DFT results

## CsAgBr2 in P4/nmm
HSE results
theoretical minimum direct band gap: 3.63 eV
theoretical band gap with SOC: 3.13 eV